DFT results

Ru2Ir7C in P-3m1
functional: DFT (r2SCAN)
crystal density: 19.54 g/cc
ΔE vs. competing phases: 176 meV/atom
cohesive energy per atom: 6.87 eV/atom
D(EF): 0.90 per eV per atom

tetragonal Cu4NaP2 in P42/mnm
functional: DFT (r2SCAN)
crystal density: 5.83 g/cc
ΔE vs. competing phases: 22 meV/atom
cohesive energy per atom: 3.59 eV/atom
D(EF): 0.28 per eV per atom

monoclinic mercurous sulphate in P2/c
functional: DFT (r2SCAN)
crystal density: 6.98 g/cc
ΔE vs. competing phases: -78 meV/atom
cohesive energy per atom: 3.23 eV/atom

rhombohedral Y3CsS4 in R-3m
functional: DFT (r2SCAN)
crystal density: 4.41 g/cc
ΔE vs. competing phases: 10 meV/atom
cohesive energy per atom: 5.30 eV/atom
D(EF): 0.34 per eV per atom

tetragonal Zr2TiN3 in I4/mmm
functional: DFT-PBEsol
crystal density: 6.787 g/cc
average nearest-neighbor distance ⟨dNN⟩: 2.173 Å
a-axis length: 3.158 Å
c-axis length: 13.36 Å
avg. NN distance at the Ti site (6 neighbors): 2.217 Å

rhombohedral Pt2KS3 in R-3m
functional: r2SCAN+rVV10
crystal density: 6.46 g/cc
ΔE vs. competing phases: -33 meV/atom
cohesive energy per atom: 4.51 eV/atom
expt.: Pt2KS3 (phase not stated): density = 6.44 g/cm³ (288 K)

monoclinic LaKSiS4 in P21
functional: r2SCAN+rVV10
crystal density: 3.12 g/cc
ΔE vs. competing phases: -41 meV/atom
cohesive energy per atom: 4.89 eV/atom
expt.: LaKSiS4 (monoclinic): density = 3.127 g/cm³ (single crystal, from X-ray cell)

orthorhombic SrPoO3 in Pnma
functional: DFT (r2SCAN)
crystal density: 7.25 g/cc
ΔE vs. competing phases: -4 meV/atom
cohesive energy per atom: 4.45 eV/atom

UCo2 in Fd-3m
functional: DFT (r2SCAN)
crystal density: 14.50 g/cc
ΔE vs. competing phases: 10 meV/atom
cohesive energy per atom: 5.06 eV/atom
D(EF): 0.85 per eV per atom
expt.: density = 13.83 g/cm³ (C15)

monoclinic strontium dihydroxide in Cm
functional: r2SCAN+rVV10
crystal density: 3.48 g/cc
ΔE vs. competing phases: 54 meV/atom
cohesive energy per atom: 4.42 eV/atom

monoclinic hafnium carbodiimide in P2/m
functional: r2SCAN+rVV10
crystal density: 4.19 g/cc
cohesive energy per atom: 6.43 eV/atom

half-Heusler RuZrSb
functional: DFT (r2SCAN)
crystal density: 8.29 g/cc
ΔE vs. competing phases: 60 meV/atom
cohesive energy per atom: 5.51 eV/atom
D(EF): 1.32 per eV per atom

Na2CN2 in Fdd2
functional: r2SCAN+rVV10
crystal density: 2.01 g/cc
ΔE vs. competing phases: 48 meV/atom
cohesive energy per atom: 4.47 eV/atom

tetragonal EuLi2GeO4 in I-42m
functional: DFT (r2SCAN)
crystal density: 5.39 g/cc
cohesive energy per atom: 4.98 eV/atom

hexagonal NbLiB4 in P6/mmm
functional: DFT (r2SCAN)
crystal density: 4.26 g/cc
ΔE vs. competing phases: 36 meV/atom
cohesive energy per atom: 5.98 eV/atom
D(EF): 0.10 per eV per atom

orthorhombic Pb2MnBa2 in Ibam
functional: DFT (r2SCAN)
crystal density: 6.38 g/cc
ΔE vs. competing phases: 144 meV/atom
cohesive energy per atom: 3.08 eV/atom
D(EF): 0.48 per eV per atom